Calculated properties

r2SCAN with the gap of HSE06, with independent particles predicts that WSb2O6 in Pc, No. 7 has a film's extinction coefficient k at 633 nm of 0.00 and a film's refractive index n at 633 nm of 2.34.